First-principles data

LiIrGe (P4/nmm)
functional: r2SCAN meta-GGA
DOS at E_F with SOC: 0.22 per eV per atom

Ca6Pt2Au (Immm)
functional: r2SCAN meta-GGA
DOS at E_F with SOC: 0.40 per eV per atom

Hf4NbC4 (I4/m)
functional: r2SCAN meta-GGA
DOS at E_F with SOC: 0.46 per eV per atom
binding energy per atom relative to free atoms (SOC included): 7.67 eV per atom

La2Pd2GeBi (P-6m2)
functional: r2SCAN meta-GGA
DOS at E_F with SOC: 0.57 per eV per atom

SrPt3As (I4mm)
functional: r2SCAN meta-GGA
DOS at E_F with SOC: 0.62 per eV per atom

Cs3Pb2Br9 (P-3m1)
functional: r2SCAN+rVV10
DOS at E_F with SOC: 0.08 per eV per atom

Yb2VF8 (P-1)
functional: r2SCAN+U
DOS at E_F with SOC: 1.06 per eV per atom

Rb2SrInSb2 (Ibam)
functional: r2SCAN+rVV10
DOS at E_F with SOC: 0.28 per eV per atom

hollandite KIr4O8 (I4/m)
functional: r2SCAN meta-GGA
DOS at E_F with SOC: 0.37 per eV per atom
binding energy per atom relative to free atoms (SOC included): 4.81 eV per atom

HfAu5 (Cmmm)
functional: r2SCAN meta-GGA
DOS at E_F with SOC: 0.42 per eV per atom

BaAuAs (P-6m2)
functional: r2SCAN+rVV10
DOS at E_F with SOC: 0.05 per eV per atom

ordered Hf0.75Zr0.25Pt3 (P4/mmm)
functional: r2SCAN meta-GGA
DOS at E_F with SOC: 0.05 per eV per atom
binding energy per atom relative to free atoms (SOC included): 6.45 eV per atom

Ba5GaAt5 (C2/m)
functional: r2SCAN+rVV10
DOS at E_F with SOC: 0.12 per eV per atom

BaAuAmSe3 (Cmcm)
functional: r2SCAN+rVV10
DOS at E_F with SOC: 0.65 per eV per atom

Hf3In (I4/mmm)
functional: r2SCAN meta-GGA
DOS at E_F with SOC: 0.74 per eV per atom

Ta2BS (P63/mmc)
functional: r2SCAN meta-GGA
DOS at E_F with SOC: 0.28 per eV per atom
binding energy per atom relative to free atoms (SOC included): 6.98 eV per atom

CaIr2Ga9 (P6/mmm)
functional: r2SCAN meta-GGA
DOS at E_F with SOC: 0.15 per eV per atom

Fe14RuIr (Cmmm)
functional: r2SCAN meta-GGA
DOS at E_F with SOC: 0.67 per eV per atom
binding energy per atom relative to free atoms (SOC included): 4.85 eV per atom

Pt4Sn (I4/m)
functional: r2SCAN meta-GGA
DOS at E_F with SOC: 0.68 per eV per atom

Hf3TiSb2P2 (P3m1)
functional: r2SCAN meta-GGA
DOS at E_F with SOC: 0.24 per eV per atom

Au6Ga2Sb (C2/m)
functional: r2SCAN meta-GGA
DOS at E_F with SOC: 0.32 per eV per atom

MgHf2In5 (Pbam)
functional: r2SCAN meta-GGA
DOS at E_F with SOC: 0.35 per eV per atom

Ca2PuHfN4 (P2/m)
functional: r2SCAN meta-GGA
DOS at E_F with SOC: 0.008 per eV per atom

LiSc2MgHg4 (R-3m)
functional: r2SCAN meta-GGA
DOS at E_F with SOC: 0.39 per eV per atom